| crystal | symmetry | functional | Eb (lowest direct exciton) [eV] | excitation energy of the lowest-lying bright excitonic state [eV] | n at 589 nm including e–h interaction |
|---|---|---|---|---|---|
| In3VO7 | R3m | HSE06+BSE | 1.393 | 3.461 | 2.041 |